Simulation summary

[r2SCAN+rVV10] tetragonal Cd2SnGeAs4 (I-4, no. 82): 298 K rms displacement ⟨u_c²⟩^(1/2) of cadmium atoms = 0.135 Å, rms displacement of Cd perpendicular to c at 298 K = 0.131 Å, 298 K rms displacement ⟨u_c²⟩^(1/2) of tin atoms = 0.100 Å, rms displacement of Sn perpendicular to c at 298 K = 0.105 Å, 298 K rms displacement ⟨u_c²⟩^(1/2) of germanium atoms = 0.096 Å, rms displacement of Ge perpendicular to c at 298 K = 0.100 Å
[DFT (r2SCAN)] rhombohedral Bi2MgZrO6 (R3, no. 146): 298 K rms displacement ⟨u_c²⟩^(1/2) of oxygen atoms = 0.096 Å, rms displacement of O perpendicular to c at 298 K = 0.097 Å